Compound; Space group; Method; Partial DOS of Zr 4d states at E_F per eV and Zr atom; Partial DOS of Nb 4d states at E_F per eV and Nb atom; Partial DOS of Pt 5d states at E_F per eV and Pt atom
Pt₄NbZr; C2/m; r2SCAN meta-GGA; 0.32; 0.49; 0.11